[r2SCAN+rVV10] ZnSb [Imm2]: magnitude of e²qQ/h at the Sb site = 437 MHz, Sb NQR frequency ν_NQR (highest line) = 131 MHz
[SCAN] Na2GaH5 [P4/mmm]: direction-averaged hole mass mh (harmonic mean) = 0.725 m_0